Within HSE06 with spin–orbit coupling, Ag3SeO3F3 in R3, no. 146 is found to have an intrinsic thermopower at 600 K with a scattering rate proportional to the density of states of -741 μV K⁻¹ and an intrinsic thermopower at 900 K with a scattering rate proportional to the density of states of -479 μV K⁻¹.
Within r2SCAN with spin–orbit coupling, GaAlO2 in R-3m (remark: The undoped crystal's own electrons and holes change the coefficient by 10 μV/K or more up to 10¹⁹ per cm³ at 300 K, up to 10²⁰ at 600 K and up to 10²⁰ at 900 K, and the second set's often at heavier doping and lower temperature too. Those values hang on the overlap, and on giving electrons and holes the same relaxation time. r2SCAN can close a real gap. HSE06 gives these bands a gap of 0.08 eV) is found to have an intrinsic thermopower at 300 K with a scattering rate proportional to the density of states of 113 μV K⁻¹, an intrinsic thermopower at 600 K with a scattering rate proportional to the density of states of 94 μV K⁻¹ and an intrinsic thermopower at 900 K with a scattering rate proportional to the density of states of 79 μV K⁻¹.
Within r2SCAN with spin–orbit coupling, PtSe4 in P21/c (remark: The undoped crystal's own electrons and holes change the coefficient by 10 μV/K or more up to 10²¹ per cm³ at 300 K, up to 10²¹ at 600 K and up to 10²¹ at 900 K, and the second set's often at heavier doping and lower temperature too. Those values, of which some even have their sign reversed, hang on the overlap, and on giving electrons and holes the same relaxation time. r2SCAN can close a real gap. HSE06 gives these bands no gap) is found to have an intrinsic thermopower at 300 K with a scattering rate proportional to the density of states of 16 μV K⁻¹, an intrinsic thermopower at 600 K with a scattering rate proportional to the density of states of 23 μV K⁻¹ and an intrinsic thermopower at 900 K with a scattering rate proportional to the density of states of 24 μV K⁻¹.
CuP10 in P-1, no. 2 was studied in HSE06 with spin–orbit coupling, where its intrinsic thermopower at 900 K with a scattering rate proportional to the density of states equals -436 μV K⁻¹.